Simulation summary

FrReO4 (I41/a) by DFT-r2SCAN -> ab-plane hole mass 12 m₀
P₄O₃S₆ (P2₁/m, #11) by r2SCAN+rVV10 -> hole effective mass along the b axis 1.9 m₀, mh at 6° to the (100) plane normal 3.7 m₀, hole eff. mass (6° from c) 5.0 m₀
Fe₂CuCsCl₈ (C2/m, #12) by r2SCAN+U+rVV10 -> hole effective mass along the b axis 2.7 m₀, hole effective mass along the a axis 22 m₀
CdDyRbBr₆ (P3̄1c, #163) by r2SCAN+rVV10 -> ab-plane hole mass 4.9 m₀, hole effective mass along c 25 m₀